Calculated properties

Within r2SCAN with HSE06 band edges, a vacancy on the sulfur sublattice (VS) in Cd₃BeS₄ (space group P4̄3m, No. 215) (in the growth that favours it most) is found to have a formation energy in the +2 charge state with the Fermi level at the valence band maximum of -1.50 eV, a formation energy in the +1 charge state with the Fermi level at the valence band maximum of 0.04 eV, a formation energy in the 0 charge state with the Fermi level at the valence band maximum of 0.73 eV, a formation energy in the -1 charge state with the Fermi level at the valence band maximum of 4.17 eV and a formation energy in the -2 charge state with the Fermi level at the valence band maximum of 7.20 eV.

Within r2SCAN with HSE06 band edges, Cu-site Nd in BaCu2GeS4 (space group P3_121, no. 152) (growth conditions most conducive to defect formation) (remark: further charges may be stable) is found to have a formation energy in the +2 charge state with the Fermi level at the valence band maximum of 0.87 eV, a formation energy in the +1 charge state with the Fermi level at the valence band maximum of 2.23 eV, a formation energy in the 0 charge state with the Fermi level at the valence band maximum of 3.40 eV, a formation energy in the -1 charge state with the Fermi level at the valence band maximum of 5.51 eV and a formation energy in the -2 charge state with the Fermi level at the valence band maximum of 7.45 eV.

A vacancy on the magnesium sublattice (VMg) in magnesium metagermanate (space group Pbca, No. 61) (site 8c at 0.16 0.12 0.51, in the growth that favours it most) was studied in r2SCAN with HSE06 band edges (remark: further charges may be stable), where its formation energy in the +2 charge state with the Fermi level at the valence band maximum equals 3.23 eV, its formation energy in the +1 charge state with the Fermi level at the valence band maximum equals 4.34 eV, its formation energy in the 0 charge state with the Fermi level at the valence band maximum equals 4.82 eV, its formation energy in the -1 charge state with the Fermi level at the valence band maximum equals 5.69 eV and its formation energy in the -2 charge state with the Fermi level at the valence band maximum equals 8.14 eV.

Within r2SCAN with HSE06 band edges, a molybdenum substitutional on arsenic (MoAs) in Zn₄O(AsO₄)₂ (space group P2₁/c, No. 14) (site 4e at 0.34 0.5 0.73, in the growth that favours it most) (remark: further charges may be stable) is found to have a formation energy in the +1 charge state with the Fermi level at the valence band maximum of -2.11 eV, a formation energy in the 0 charge state with the Fermi level at the valence band maximum of 0.90 eV and a formation energy in the -1 charge state with the Fermi level at the valence band maximum of 4.75 eV.

Within r2SCAN with HSE06 band edges, a fluorine substitutional on oxygen (FO) in natrotantite (Na₂Ta₄O₁₁) (site 36f at 0.03 0.28 0.53, in the growth that favours it most) (remark: further charges may be stable) is found to have a formation energy in the +1 charge state with the Fermi level at the valence band maximum of -3.80 eV and a formation energy in the 0 charge state with the Fermi level at the valence band maximum of 0.82 eV.

Within r2SCAN with HSE06 band edges, interstitial La in La2O2Te (space group I4/mmm) (in the growth that favours it most) (remark: further charges may be stable) is found to have a formation energy in the +3 charge state with the Fermi level at the valence band maximum of 0.47 eV.

A bromine substitutional on selenium (BrSe) in ScSiSe₃ (space group R3̄, No. 148) (in the growth that favours it most) was studied in r2SCAN+rVV10 with HSE06 band edges, where its formation energy in the +1 charge state with the Fermi level at the valence band maximum equals -0.44 eV and its formation energy in the 0 charge state with the Fermi level at the valence band maximum equals 1.49 eV.

An antimony substitutional on tin (SbSn) in strontium orthostannate (space group Cmce, No. 64) (in the growth that favours it most) was studied in r2SCAN with HSE06 band edges (remark: further charges may be stable), where its formation energy in the +1 charge state with the Fermi level at the valence band maximum equals -3.13 eV and its formation energy in the -1 charge state with the Fermi level at the valence band maximum equals 5.61 eV.

Within r2SCAN with HSE06 band edges, a zinc interstitial (Znᵢ) in α-BaZn₂As₂ (in the growth that favours it most) (remark: further charges may be stable) is found to have a formation energy in the +2 charge state with the Fermi level at the valence band maximum of 1.21 eV and a formation energy in the +1 charge state with the Fermi level at the valence band maximum of 1.68 eV.

A vacancy on the thorium sublattice (VTh) in thorium nitride iodide (space group P4/nmm, No. 129) (in the growth that favours it most) was studied in r2SCAN+rVV10 with HSE06 band edges, where its formation energy in the +2 charge state with the Fermi level at the valence band maximum equals 3.63 eV, its formation energy in the +1 charge state with the Fermi level at the valence band maximum equals 4.95 eV, its formation energy in the 0 charge state with the Fermi level at the valence band maximum equals 6.82 eV, its formation energy in the -1 charge state with the Fermi level at the valence band maximum equals 8.92 eV, its formation energy in the -2 charge state with the Fermi level at the valence band maximum equals 10.77 eV and its formation energy in the -4 charge state with the Fermi level at the valence band maximum equals 13.23 eV.

Within r2SCAN with HSE06 band edges, hydrogen in an interstitial position (Hᵢ) in CdSnF₆ (space group R3̄, No. 148) (in the growth that favours it most) (remark: further charges may be stable) is found to have a formation energy in the +1 charge state with the Fermi level at the valence band maximum of -3.41 eV and a formation energy in the -1 charge state with the Fermi level at the valence band maximum of 7.80 eV.

Within r2SCAN+rVV10 with HSE06 band edges, a lithium substitutional on cadmium (LiCd) in MgCd₂ZnTe₄ (space group I4̄, No. 82) (site 2c at 0 0.5 0.25, in the growth that favours it most) is found to have a formation energy in the +1 charge state with the Fermi level at the valence band maximum of 1.35 eV, a formation energy in the 0 charge state with the Fermi level at the valence band maximum of 1.09 eV and a formation energy in the -1 charge state with the Fermi level at the valence band maximum of 1.19 eV.